Calculated properties

| Crystal | Symmetry | System | Functional | Remark | Result |
|---|---|---|---|---|---|
| alpha-GaPO4 | P3121 | S on O's site, site 6c at 0.13 0.73 0.8 | DD-RSH-CAM | - | charge-state transition level (+/2+) referenced to the VBM 2.42 eV; charge-state transition level (+/2+) under the CBM 7.11 eV; charge-state transition level (0/+) referenced to the VBM 3.30 eV; charge-state transition level (0/+) under the CBM 6.23 eV |
| PtZn3 | Pm-3m | (211) surface | r²SCAN | - | E_surf 1.13 J m-2 |
| monoclinic CoGe | - | beryllium interstitial | r²SCAN | - | binding energy for single-Be insertion -0.21 eV; volume change on inserting one Be atom 3.9 Å³; total magnetic moment of the cell with one extra Be atom relative to the pristine cell 0.00 μB |
| β-Zr(110) surface | Im-3m, No. 229 | top layer Zr, then Zr | r²SCAN | - | isotropic surface stress f (tensile positive) 1.8 N/m |
| Ga3B5N5P3 | P3m1, No. 156 | - | r2SCAN+D3(BJ) | - | volumetric mass density 4.051 g/cm^3; average nearest-neighbor distance 1.868 angstrom; cell parameter a 2.767 angstrom; unit-cell edge length c 26.33 angstrom; mean distance between the Ga site and its first-shell neighbors 2.380 angstrom |
| C4H8CoO7 | P-1, No. 2 | - | r2SCAN+U+rVV10 | - | energy above hull (E_hull) 110 meV/atom; volumetric mass density 2.07 g/cm^3 |
| SrFe3(P2O7)2(010) surface | P2_1/c, No. 14 | top layer O (out of FeO2), then O, P, O, FeO (out of FeO2) and O, from the bulk band edges | HSE | - | surface ionization energy 7.51 eV |
| HgBe4Se2Te3 | R3m, No. 160 | - | SevenNet-0 (machine-learned potential) | - | stiffness matrix element C44 8.91 GPa; Poisson's ratio (Hill) 0.400; longitudinal acoustic velocity (polycrystalline average) 3.605 km s⁻¹; aggregate shear-wave velocity VS 1.473 km s⁻¹; θD from the mean sound velocity 175.3 K |
| AgAlO2 | Pna21 | interstitial O, in equilibrium with the phases into which the crystal would decompose | r2SCAN with HSE06 band edges | - | defect formation energy at the valence band maximum (q = +1) 1.17 eV; defect formation energy at the valence band maximum (q = -1) 3.50 eV; defect formation energy at the valence band maximum (q = -2) 5.83 eV |
| Ta3C(011) surface | Immm, No. 71 | - | r2SCAN+rVV10 | - | work function Φ 4.16 eV |
| Ag3SiF7 | Cm, No. 8 | free holes | HSE06 + spin-orbit coupling | The holes are so heavy that they may hop rather than move in bands, which the calculation assumes | Seebeck coefficient S at room temperature and doping concentration 1e+18 cm⁻³ 729 uV/K; Seebeck coefficient S at room temperature and doping concentration 1e+19 cm⁻³ 531 uV/K; Seebeck coefficient S at room temperature and doping concentration 1e+20 cm⁻³ 334 uV/K; Seebeck coefficient S at room temperature and doping concentration 1e+21 cm⁻³ 152 uV/K |
| NaAg2AlF6 | R-3 | - | PET-MAD-S 1.6+D3(BJ) (machine-learned potential) | - | average volume per atom 12.1 A^3/atom |
| a-Si28.2Mg11O48.1N12.8 | - | - | a learned potential | - | specific mass 2.621 g/cm^3; number of atoms per unit volume 78.690 atoms/nm³; average cation coordination number 4.203 |
| Cu2ZnI4 | I-42m | +2% uniaxial strain along [100], other dimensions held | GFN1-xTB (tight binding) | - | ΔE vs. the undeformed cell 1.138 meV/atom; uniaxial normal stress (compression negative) 0.539 GPa |
| Au2CdSnS4 | Pmn2_1, No. 31 | lattice parameters set to Au2CdGeS4 values | GGA-PBEsol | - | CBM effective mass 0.31 mₑ |
| B19 CdAu | Pmma, No. 51 | - | HSE | - | theoretical VBM–CBM gap 0.00 eV |
| Mg2ZnPb3Se3Te3 | P31m, No. 157 | - | PET-MAD-S 1.6 (machine-learned potential) | - | E_f -0.78 eV/atom |
| Ti3Mo2Pt | P4/mmm, No. 123 | external pressure of 6 GPa | GGA-PBEsol | without LO-TO splitting | ω_max(Γ) 309 cm⁻¹ |
| LaAuGa | Imm2 | (101) surface, ending in half a plane of Au over La and, on the other side, ending in half a plane of Au over 2 Ga | r²SCAN | - | γ_avg 1.32 J m-2; mean surface stress (fxx + fyy)/2 (tension positive) 0.1 N/m |
| Th3BSe2 | C2/m, No. 12 | - | r2SCAN+rVV10 | - | 4p-projected electron count per Se site in the occupied bands 4.3; occupied Se 4p band center relative to the Fermi level -4.63 eV |
| La2Ag3Ga | Imm2, No. 44 | - | r²SCAN | - | bandwidth of hyperbolic dispersion 0.00 eV; absorptive part ε2 of the interband dielectric function averaged from 800 to 2500 nm 38 |
| Y2Ag2ZrTiS8 | C2/m, No. 12 | - | HSE | - | average volume per atom 22.9 A^3/atom |
| ThRuHg | Cmcm | - | r²SCAN | - | Ru NQCC (absolute value) 146 MHz; highest Ru NQR frequency 43.2 MHz |
| Sc2Pt4AlSi3 | P-4m2, No. 115 | antimony replacing silicon (8-fold site), substitution level 1/12 | HSE | - | ΔE_sub 0.83 eV |
| AuSCl | P-1, No. 2 | - | r2SCAN+rVV10 | - | energy above hull (E_hull) 16 meV/atom; atomisation energy per atom 2.99 eV/atom; volumetric mass density 6.22 g/cm^3; ΔHf (incl. SOC) -0.259 eV/atom |
| ZnInGaO4 | Cmcm, No. 63 | aluminum replacing zinc, Δμ at the growth limit of lowest defect ΔHf | r2SCAN with HSE06 band edges | further charges may be stable | defect formation energy at the valence band maximum (q = +1) -2.15 eV |
| Sb2Te5 | C2/m, No. 12 | - | HSE06 + spin-orbit coupling | - | undoped Seebeck coefficient at 600 K -160 uV/K; undoped Seebeck coefficient at 900 K -121 uV/K |
| TaGeAs | P4/nmm | - | PET-OMat-S (machine-learned potential) | without LO-TO splitting | ω_max(Γ) 253 cm⁻¹ |
| C18H17N3S2 | P21 | - | r2SCAN+rVV10 shifted to the HSE06 gap | - | threshold energy for direct absorption of 1 per micrometer 3.16 eV; theoretical absorption threshold measured from the band-gap energy 0.02 eV; threshold energy for direct absorption of 10 per micrometer 3.20 eV; α_direct at λ = 589 nm 0.00 per μm; maximum theoretical PV efficiency for a 0.5-micrometer-thick absorber (direct absorption only) 2.8 % |
| C16H6F10N2 | P-1, No. 2 | - | r2SCAN+rVV10 | - | E_f -0.54 eV/atom |
| Ce3Ni2Sn7 | Cmmm, No. 65 | - | r²SCAN | - | imaginary part of the interband dielectric function at 3 eV 17; imaginary part of the interband dielectric function at 5 eV 8.5 |
| CuAuNb2S4 | P-3m1, No. 164 | - | r2SCAN shifted to the HSE06 gap | - | theoretical absorption threshold measured from the band-gap energy 0.89 eV; threshold energy for direct absorption of 10 per micrometer 1.43 eV; α_direct at λ = 589 nm 34 per μm; maximum theoretical PV efficiency for a 0.5-micrometer-thick absorber (direct absorption only) 4.0 % |